KSnP [R3m, No. 160]; evGW0@PBEsol; calculated direct band gap: 1.500 eV